DFT results

[PET-OMat-S (machine-learned potential)] InAl2PSb2 in Imm2, orthorhombic: volume of the unit cell = 343.5 Å³, number of atoms in the cell = 12, volume per atom = 28.63 Å³